Computed values

Compound & Symmetry & Theory & Result \\
\hline
Fe2Co3ZnO8 & #44 & PBEsol & cell volume V 259.2 Å³; number of formula units Z 2 \\
Nb4AlGeC2 & #187 & r2SCAN & unit cell volume 115.6 Å³; number of formula units Z 1 \\
rock-salt MgTe & - & r2SCAN & unit-cell volume 210.0 Å³; number of atoms in the cell 8; volume per atom 26.25 Å³ \\
Zr3Ru5B2 & #127 & r2SCAN & unit-cell volume (20 atoms) 282.2 Å³ \\
K3PdCl5 & P4/mbm & r2SCAN+rVV10 & cell volume V (Z = 2) 485.3 Å³ \\
CdCl2 & #166 & vdW-DF3-opt2 & unit cell volume (hexagonal axes, 9 atoms) 221.9 Å³ \\
La2SnP & #63 & r2SCAN+rVV10 & cell volume V (Z = 4) 478.1 Å³ \\
LiPtH & #187 & r2SCAN & cell volume V (3 atoms) 28.62 Å³ \\
Ba3SnI8 & C222 & r2SCAN+rVV10 & cell volume 1258 Å³; number of atoms in the cell 24 \\
CsHf4O7N & #84 & r2SCAN & cell volume (52 atoms) 760.8 Å³ \\
PtCo2Si6 & #71 & PET-OMat-S (machine-learned potential) & volume of the conventional unit cell (18 atoms) 249.9 Å³ \\
Sr2SbI & #166 & PBEsol & cell volume (hexagonal axes) 459.9 Å³; number of atoms in the cell 12 \\
Hf2N2Te & #71 & r2SCAN & unit cell volume 190.9 Å³; number of atoms in the cell 10 \\
TaW2Mo & Imm2 & PBEsol & unit cell volume (8 atoms) 128.0 Å³ \\
CrV2O2F4 & Pmn21 & r2SCAN+U & volume of the conventional unit cell 202.9 Å³; number of atoms in the cell 18 \\
In2S3 & #70 & HSE06 & unit cell volume (Z = 16) 1846 Å³; volume per atom 23.08 Å³ \\